DFT results

## WAlGe (P3$_2$12)
r2SCAN results
remark: the crystal is unstable
energy given off on taking up solid Al: 0.30 eV per Al atom